SnVO2 [R-3m, #166] was studied in MACE-MPA-0 (machine-learned potential), where its unit-cell volume (hexagonal axes, 12 atoms) equals 169.4 Å³.
Within AM05, Co4PdPt [F-43m, #216] is found to have a conventional cell volume of 286.7 Å³ and a number of formula units Z of 4.
CdI2-type YbI2 [P-3m1, #164] was studied in rVV10, where its unit-cell volume (3 atoms) equals 118.4 Å³ and its volume per atom equals 39.46 Å³.
Sc3InN4 [Pm-3m] was studied in PBEsol, where its volume of the unit cell equals 92.12 Å³, its number of formula units Z equals 1 and its volume per atom equals 11.51 Å³.
Ir4WMo3Zr4Hf4 [P-43m, #215] was studied in PET-MAD-S 1.6 (machine-learned potential), where its unit cell volume equals 284.8 Å³, its number of atoms in the cell equals 16 and its volume per atom equals 17.80 Å³.
Within HSE06+D3, TaNbO2I4 [Cm] is found to have a volume of the conventional unit cell of 438.5 Å³ and a number of atoms in the cell of 16.
Within rVV10, Al4SeS3 [Cm, #8] is found to have a unit cell volume of 372.0 Å³ and a number of formula units Z of 2.
Within SevenNet-0 (machine-learned potential), Ba4Zn2As2BiSb [Pm, #6] is found to have a cell volume (Z = 1) of 369.7 Å³.